1. Ti2AlC in R-3m, -1.5% biaxial strain in the (11-20) plane, other dimensions held: DFT (r2SCAN) min. optical phonon freq. at Γ (imag. as negative) 192.7 1/cm
2. YCuSnS₃ in P2₁/m: hybrid DFT (HSE06) min. optical phonon freq. at Γ (imag. as negative) 51.86 1/cm
3. Pt3Ag5 in P4/mmm: PET-MAD-S 1.6 (machine-learned potential) min. optical phonon freq. at Γ (imag. as negative) 36.05 1/cm
4. ScY₃Ag₂ in P4/mmm: DFT (PBEsol) min. optical phonon freq. at Γ (imag. as negative) 64.02 1/cm, ρph(300 K) in the ab plane 36.29 micro-ohm cm, phonon contribution to the c-axis resistivity at 300 K 157.8 micro-ohm cm, λ 0.383, electron MFP at 300 K 3.633 nm
5. CdAs₂ (cadmium diarsenide) in I4₁22, -1.5% uniaxial deformation along [110]: DFT (r2SCAN) min. optical phonon freq. at Γ (imag. as negative) 51.15 1/cm
6. BaAg₂SnO₄ in I222: DFT (PBEsol) min. optical phonon freq. at Γ (imag. as negative) 72.26 1/cm
7. half-Heusler CuMgBi, at p = 3 GPa: hybrid DFT (HSE06) min. optical phonon freq. at Γ (imag. as negative) 153.2 1/cm
8. LuInGa₂N₄ in P3m1: DFT (r2SCAN) min. optical phonon freq. at Γ (imag. as negative) 52.80 1/cm, κl,avg (300 K) 38.53 W/m·K, 300 K lattice thermal conductivity (LTC) transverse to the c axis 48.22 W/m·K, κL,c(300 K) 19.13 W/m·K, orientation-averaged phonon thermal conductivity at 300 K for isotopically pure material 39.46 W/m·K
9. GeSb₂S₂Te₂ in R3m, +3.6% shear deformation between [112̄0] and [0001]: r²SCAN+rVV10 min. optical phonon freq. at Γ (imag. as negative) 22.96 1/cm
10. BaLa₂O₄ in Cmcm: DFT (r2SCAN) min. optical phonon freq. at Γ (imag. as negative) 30.60 1/cm, κl,avg (300 K) 3.463 W/m·K, orientation-averaged phonon thermal conductivity at 300 K for isotopically pure material 3.467 W/m·K
11. TiGe2O6 in P-31m: DFT (PBEsol) min. optical phonon freq. at Γ (imag. as negative) 156.1 1/cm, average electronic part of the relative permittivity 5.910, mean long-wavelength refractive index 2.431, birefringence Δn (ne − no) 0.111
12. RuCuAl6 in Fm-3m: PET-OMAD-S (machine-learned potential) min. optical phonon freq. at Γ (imag. as negative) 114.7 1/cm
13. Y3Ru2Au in P4/mmm, +3% uniaxial strain along [100]: DFT (r2SCAN) min. optical phonon freq. at Γ (imag. as negative) 59.04 1/cm
14. Na₄BaAs₂ in R3̄m: DFT (PBEsol) min. optical phonon freq. at Γ (imag. as negative) 62.95 1/cm
15. CaCuF6 in R-3, +0.8% biaxial strain in the (0001) plane: DFT (PBEsol) min. optical phonon freq. at Γ (imag. as negative) 102.2 1/cm
16. La2CuAsS5 in Ima2: DFT (PBEsol) min. optical phonon freq. at Γ (imag. as negative) 34.12 1/cm, average electronic part of the relative permittivity 11.65, mean long-wavelength refractive index 3.414
17. Mg₂SiSe₄ in Fd3̄m: SevenNet-0 (machine-learned potential) min. optical phonon freq. at Γ (imag. as negative) 67.53 1/cm
18. C6H18Cr2N12 in R-3: rVV10 min. optical phonon freq. at Γ (imag. as negative) 68.12 1/cm
19. Cs₂Na₃LiSbAs in Pm: hybrid DFT (HSE06) min. optical phonon freq. at Γ (imag. as negative) 29.13 1/cm
20. KCl₂F in P4/mmm: PET-MAD-S 1.6+D3(BJ) (machine-learned potential) min. optical phonon freq. at Γ (imag. as negative) 72.08 1/cm
21. BaAg2SiSe4 in I-42m, +0.5% biaxial strain in the (001) plane: HISS min. optical phonon freq. at Γ (imag. as negative) 23.18 1/cm
22. VRhZn in P4/nmm, (001) in-plane biaxial strain of -3%: DFT (r2SCAN) min. optical phonon freq. at Γ (imag. as negative) 86.17 1/cm
23. ZrNi₂Si₂ in I4/mmm, ε_biax = +2.4% in the (001) plane, all other strains zero: SevenNet-l3i5 (machine-learned potential) min. optical phonon freq. at Γ (imag. as negative) 108.5 1/cm
24. Rb₃K₂HgSb₂ in R3̄m: PET-OMAD-S (machine-learned potential) min. optical phonon freq. at Γ (imag. as negative) 32.05 1/cm
25. MgYNi₂Si₂ in P3̄m1: DFT (PBEsol) min. optical phonon freq. at Γ (imag. as negative) 101.4 1/cm, ρph(300 K) in the ab plane 17.28 micro-ohm cm, phonon contribution to the c-axis resistivity at 300 K 40.84 micro-ohm cm, λ 0.504, electron MFP at 300 K 5.557 nm
26. La₂ZrScGe₂ in Immm, at p = 8 GPa: DFT (r2SCAN) min. optical phonon freq. at Γ (imag. as negative) 68.60 1/cm
27. IrPt2Ag in Pmmm, on the lattice of IrPt2Cu: DFT (PBEsol) min. optical phonon freq. at Γ (imag. as negative) 110.5 1/cm
28. MoAu3 in Pmmn: EAM (force field) min. optical phonon freq. at Γ (imag. as negative) 48.88 1/cm
29. Hf₂MnRh in P4/mmm: hybrid DFT (HSE06) min. optical phonon freq. at Γ (imag. as negative) 87.60 1/cm
30. Sc₂VMoGa₂ in P4̄m2: DFT (r2SCAN) min. optical phonon freq. at Γ (imag. as negative) 113.0 1/cm
31. AuAg in P6̄m2: DFT (PBEsol) min. optical phonon freq. at Γ (imag. as negative) 116.6 1/cm
32. Ca₃SeC₃ in P6̄m2, -0.75% uniaxial deformation along [0001]: SG4 min. optical phonon freq. at Γ (imag. as negative) 80.59 1/cm